Simulation summary

At the r2SCAN+U shifted to the HSE06 gap level, Mg11Mn2O13 (No. 71) shows an energy at which direct absorption first reaches 1 per micrometre of 5.22 eV, a computed offset of the absorption onset above the band gap of 1.09 eV, an energy at which direct absorption first reaches 10 per micrometre of 6.49 eV, an absorption coefficient at 589 nm from direct transitions of 0.00 per μm and a theoretical maximum power conversion efficiency of a 0.5 μm thick solar cell from direct absorption of 0.0 %.
At the r2SCAN+rVV10 shifted to the HSE06 gap level, C11H15N5O3 (No. 2) shows an energy at which direct absorption first reaches 1 per micrometre of 3.89 eV, a computed offset of the absorption onset above the band gap of 0.00 eV, an energy at which direct absorption first reaches 10 per micrometre of 3.90 eV, an absorption coefficient at 589 nm from direct transitions of 0.00 per μm and a theoretical maximum power conversion efficiency of a 0.5 μm thick solar cell from direct absorption of 0.1 %.
At the r2SCAN shifted to the HSE06 gap level, CaNpZr2O8 (Cmmm) shows an energy at which direct absorption first reaches 1 per micrometre of 4.08 eV, a computed offset of the absorption onset above the band gap of 0.49 eV, an energy at which direct absorption first reaches 10 per micrometre of 4.51 eV, an absorption coefficient at 589 nm from direct transitions of 0.00 per μm and a theoretical maximum power conversion efficiency of a 0.5 μm thick solar cell from direct absorption of 0.2 %.
At the r2SCAN+rVV10 shifted to the HSE06 gap level, KNaHfCl6 (No. 163) shows an energy at which direct absorption first reaches 1 per micrometre of 5.78 eV, a computed offset of the absorption onset above the band gap of 0.01 eV, an energy at which direct absorption first reaches 10 per micrometre of 5.83 eV, an absorption coefficient at 589 nm from direct transitions of 0.00 per μm and a theoretical maximum power conversion efficiency of a 0.5 μm thick solar cell from direct absorption of 0.0 %.
According to r2SCAN shifted to the HSE06 gap, Sr3Ga2ZrO8 (No. 164) has an energy at which direct absorption first reaches 1 per micrometre of 5.19 eV, a computed offset of the absorption onset above the band gap of 0.07 eV, an energy at which direct absorption first reaches 10 per micrometre of 6.06 eV, an absorption coefficient at 589 nm from direct transitions of 0.00 per μm and a theoretical maximum power conversion efficiency of a 0.5 μm thick solar cell from direct absorption of 0.0 %.
According to r2SCAN+rVV10 shifted to the HSE06 gap, Cs6ICl5 (No. 12) has an energy at which direct absorption first reaches 1 per micrometre of 5.51 eV, a computed offset of the absorption onset above the band gap of 0.09 eV, an energy at which direct absorption first reaches 10 per micrometre of 6.22 eV, an absorption coefficient at 589 nm from direct transitions of 0.00 per μm and a theoretical maximum power conversion efficiency of a 0.5 μm thick solar cell from direct absorption of 0.0 %.
According to r2SCAN shifted to the HSE06 gap, KHSeO3 (No. 2) has an energy at which direct absorption first reaches 1 per micrometre of 5.98 eV, a computed offset of the absorption onset above the band gap of 0.19 eV, an energy at which direct absorption first reaches 10 per micrometre of 6.29 eV, an absorption coefficient at 589 nm from direct transitions of 0.00 per μm and a theoretical maximum power conversion efficiency of a 0.5 μm thick solar cell from direct absorption of 0.0 %.
At the r2SCAN shifted to the HSE06 gap level, CsRbGeO3 (No. 12) shows an energy at which direct absorption first reaches 1 per micrometre of 5.46 eV, a computed offset of the absorption onset above the band gap of 0.36 eV, an energy at which direct absorption first reaches 10 per micrometre of 6.21 eV, an absorption coefficient at 589 nm from direct transitions of 0.00 per μm and a theoretical maximum power conversion efficiency of a 0.5 μm thick solar cell from direct absorption of 0.0 %.
According to r2SCAN shifted to the HSE06 gap, CaCdSnF6 (No. 149) has an energy at which direct absorption first reaches 1 per micrometre of 4.55 eV, a computed offset of the absorption onset above the band gap of 0.16 eV, an energy at which direct absorption first reaches 10 per micrometre of 4.86 eV, an absorption coefficient at 589 nm from direct transitions of 0.00 per μm and a theoretical maximum power conversion efficiency of a 0.5 μm thick solar cell from direct absorption of 0.0 %.
According to r2SCAN shifted to the HSE06 gap, LiAgTcF6 (No. 163) has an energy at which direct absorption first reaches 1 per micrometre of 3.96 eV, a computed offset of the absorption onset above the band gap of 0.02 eV, an energy at which direct absorption first reaches 10 per micrometre of 4.05 eV, an absorption coefficient at 589 nm from direct transitions of 0.00 per μm and a theoretical maximum power conversion efficiency of a 0.5 μm thick solar cell from direct absorption of 0.0 %.
According to r2SCAN+U shifted to the HSE06 gap, LaCo3O6 (No. 12) has an energy at which direct absorption first reaches 1 per micrometre of 4.17 eV, a computed offset of the absorption onset above the band gap of 0.06 eV, an energy at which direct absorption first reaches 10 per micrometre of 4.42 eV, an absorption coefficient at 589 nm from direct transitions of 0.00 per μm and a theoretical maximum power conversion efficiency of a 0.5 μm thick solar cell from direct absorption of 0.0 %.
According to r2SCAN shifted to the HSE06 gap, Na2HPO4·H2O (No. 2) has an energy at which direct absorption first reaches 1 per micrometre of 7.66 eV, a computed offset of the absorption onset above the band gap of 0.83 eV, an energy at which direct absorption first reaches 10 per micrometre of 8.50 eV, an absorption coefficient at 589 nm from direct transitions of 0.00 per μm and a theoretical maximum power conversion efficiency of a 0.5 μm thick solar cell from direct absorption of 0.0 %.
At the r2SCAN+U+rVV10 shifted to the HSE06 gap level, C10H22MnN4O16P4 (No. 2) shows an energy at which direct absorption first reaches 1 per micrometre of 5.91 eV, a computed offset of the absorption onset above the band gap of 1.15 eV, an energy at which direct absorption first reaches 10 per micrometre of 6.07 eV, an absorption coefficient at 589 nm from direct transitions of 0.00 per μm and a theoretical maximum power conversion efficiency of a 0.5 μm thick solar cell from direct absorption of 0.0 %.
According to r2SCAN shifted to the HSE06 gap + SOC, NaLiPbCl4 (No. 74) has an energy at which direct absorption first reaches 1 per micrometre of 4.29 eV, a computed offset of the absorption onset above the band gap of 0.26 eV, an energy at which direct absorption first reaches 10 per micrometre of 4.40 eV, an absorption coefficient at 589 nm from direct transitions of 0.00 per μm and a theoretical maximum power conversion efficiency of a 0.5 μm thick solar cell from direct absorption of 0.0 %.
According to r2SCAN shifted to the HSE06 gap, Rb2Cu3PdF12 (No. 166) has an energy at which direct absorption first reaches 1 per micrometre of 3.16 eV, a computed offset of the absorption onset above the band gap of 0.01 eV, an energy at which direct absorption first reaches 10 per micrometre of 3.19 eV, an absorption coefficient at 589 nm from direct transitions of 0.00 per μm and a theoretical maximum power conversion efficiency of a 0.5 μm thick solar cell from direct absorption of 3.0 %.
According to r2SCAN shifted to the HSE06 gap, Mg2ScPaS6 (R3) has an energy at which direct absorption first reaches 1 per micrometre of 3.12 eV, a computed offset of the absorption onset above the band gap of 0.08 eV, an energy at which direct absorption first reaches 10 per micrometre of 3.37 eV, an absorption coefficient at 589 nm from direct transitions of 0.00 per μm and a theoretical maximum power conversion efficiency of a 0.5 μm thick solar cell from direct absorption of 3.1 %.
At the r2SCAN shifted to the HSE06 gap level, K2Na2Eu4Ta2O13 (C2/c) shows an energy at which direct absorption first reaches 1 per micrometre of 3.25 eV, a computed offset of the absorption onset above the band gap of 0.00 eV, an energy at which direct absorption first reaches 10 per micrometre of 3.59 eV, an absorption coefficient at 589 nm from direct transitions of 0.00 per μm and a theoretical maximum power conversion efficiency of a 0.5 μm thick solar cell from direct absorption of 2.5 %.
According to r2SCAN shifted to the HSE06 gap, YTiNbO6 (No. 163) has an energy at which direct absorption first reaches 1 per micrometre of 5.02 eV, a computed offset of the absorption onset above the band gap of 0.10 eV, an energy at which direct absorption first reaches 10 per micrometre of 5.21 eV, an absorption coefficient at 589 nm from direct transitions of 0.00 per μm and a theoretical maximum power conversion efficiency of a 0.5 μm thick solar cell from direct absorption of 0.0 %.
According to r2SCAN+U shifted to the HSE06 gap, KTl2UI6 (No. 146) has an energy at which direct absorption first reaches 1 per micrometre of 3.04 eV, a computed offset of the absorption onset above the band gap of 0.06 eV, an energy at which direct absorption first reaches 10 per micrometre of 3.30 eV, an absorption coefficient at 589 nm from direct transitions of 0.00 per μm and a theoretical maximum power conversion efficiency of a 0.5 μm thick solar cell from direct absorption of 3.4 %.
At the r2SCAN+U+rVV10 shifted to the HSE06 gap level, Mg2FeI6 (C2/m) shows an energy at which direct absorption first reaches 1 per micrometre of 3.36 eV, a computed offset of the absorption onset above the band gap of 0.07 eV, an energy at which direct absorption first reaches 10 per micrometre of 4.67 eV, an absorption coefficient at 589 nm from direct transitions of 0.00 per μm and a theoretical maximum power conversion efficiency of a 0.5 μm thick solar cell from direct absorption of 1.8 %.
According to r2SCAN shifted to the HSE06 gap, CsAcO2 (No. 194) has an energy at which direct absorption first reaches 1 per micrometre of 4.63 eV, a computed offset of the absorption onset above the band gap of 0.45 eV, an energy at which direct absorption first reaches 10 per micrometre of 5.11 eV, an absorption coefficient at 589 nm from direct transitions of 0.00 per μm and a theoretical maximum power conversion efficiency of a 0.5 μm thick solar cell from direct absorption of 0.0 %.
According to r2SCAN shifted to the HSE06 gap + SOC, FrH2I (No. 59) has an energy at which direct absorption first reaches 1 per micrometre of 5.11 eV, a computed offset of the absorption onset above the band gap of 0.05 eV, an energy at which direct absorption first reaches 10 per micrometre of 5.34 eV, an absorption coefficient at 589 nm from direct transitions of 0.00 per μm and a theoretical maximum power conversion efficiency of a 0.5 μm thick solar cell from direct absorption of 0.0 %.
According to r2SCAN+rVV10 shifted to the HSE06 gap, C8H12ClNO2 (No. 9) has an energy at which direct absorption first reaches 1 per micrometre of 4.17 eV, a computed offset of the absorption onset above the band gap of 0.05 eV, an energy at which direct absorption first reaches 10 per micrometre of 4.54 eV, an absorption coefficient at 589 nm from direct transitions of 0.00 per μm and a theoretical maximum power conversion efficiency of a 0.5 μm thick solar cell from direct absorption of 0.0 %.
At the r2SCAN+rVV10 shifted to the HSE06 gap level, C7H18N2O6 (P21) shows an energy at which direct absorption first reaches 1 per micrometre of 5.49 eV, a computed offset of the absorption onset above the band gap of 0.06 eV, an energy at which direct absorption first reaches 10 per micrometre of 6.59 eV, an absorption coefficient at 589 nm from direct transitions of 0.00 per μm and a theoretical maximum power conversion efficiency of a 0.5 μm thick solar cell from direct absorption of 0.0 %.